Task: estimate the DFT-PBEsol result for InYAl2N4 (I-4).
Answer: ρ 4.942 g cm⁻³, avg. NN distance rNN 1.981 Å, a 4.829 Å, cell parameter along the c axis 9.041 Å and avg. NN distance at the Y site (4 neighbors) 2.232 Å

Q: What does DFT-r2SCAN give for ErNi4As2 (P42/mnm)?
A: The ρ is 9.58 g cm⁻³, the decomposition energy ΔEd (compound minus competing phases) is -1 meV per atom and the electronic density of states at the Fermi level N(EF) is 0.68 per eV per atom.

Q: What does DFT-r2SCAN give for MgNbPt (F-43m)?
A: The ρ is 8.86 g cm⁻³, the decomposition energy ΔEd (compound minus competing phases) is 311 meV per atom, the crystal binding energy relative to isolated atoms is 4.95 eV atom⁻¹ and the electronic density of states at the Fermi level N(EF) is 1.16 per eV per atom.

Task: estimate the r2SCAN+rVV10 result for Ge7Te2I10 (P-3m1).
Answer: ρ 5.26 g cm⁻³, decomposition energy ΔEd (compound minus competing phases) 9 meV per atom and crystal binding energy relative to isolated atoms 2.77 eV atom⁻¹

Task: estimate the DFT-r2SCAN result for SrNi3Ge2 (P63/mmc).
Answer: ρ 6.83 g cm⁻³, crystal binding energy relative to isolated atoms 4.37 eV atom⁻¹ and electronic density of states at the Fermi level N(EF) 0.43 per eV per atom

Task: estimate the r2SCAN+rVV10 result for Li3MgAlTe2Se2 (Pnma).
Answer: ρ 3.73 g cm⁻³ and crystal binding energy relative to isolated atoms 3.45 eV atom⁻¹

Q: What does DFT-r2SCAN give for Hf2CSe MAX phase?
A: The ρ is 11.73 g cm⁻³, the crystal binding energy relative to isolated atoms is 7.02 eV atom⁻¹ and the electronic density of states at the Fermi level N(EF) is 0.145 per eV per atom.

Q: What does DFT-r2SCAN give for LiMg6MnO8 (P4/mmm)?
A: The ρ is 3.78 g cm⁻³, the decomposition energy ΔEd (compound minus competing phases) is 32 meV per atom, the crystal binding energy relative to isolated atoms is 5.11 eV atom⁻¹ and the electronic density of states at the Fermi level N(EF) is 0.03 per eV per atom.

Q: What does DFT-r2SCAN give for Lu10Mn12CuC18 (I-43m)?
A: The ρ is 9.03 g cm⁻³, the decomposition energy ΔEd (compound minus competing phases) is 12 meV per atom, the crystal binding energy relative to isolated atoms is 5.78 eV atom⁻¹ and the electronic density of states at the Fermi level N(EF) is 0.13 per eV per atom.

Task: estimate the DFT-r2SCAN result for Sc2ZrO5 (P-1).
Answer: ρ 4.63 g cm⁻³, decomposition energy ΔEd (compound minus competing phases) 24 meV per atom and crystal binding energy relative to isolated atoms 7.28 eV atom⁻¹

Task: estimate the DFT-PBEsol result for Al5BN6 (P31m).
Answer: ρ 3.311 g cm⁻³, avg. NN distance rNN 1.762 Å, a 5.247 Å, cell parameter along the c axis 4.832 Å, mean nearest-neighbour (NN) distance of aluminum for a coordination number of 4 1.891 Å and mean nearest-neighbour (NN) distance of boron for a coordination number of 4 1.625 Å

Q: What does DFT-r2SCAN give for LiAcTiO4 (P4/nmm)?
A: The ρ is 6.40 g cm⁻³ and the crystal binding energy relative to isolated atoms is 6.31 eV atom⁻¹.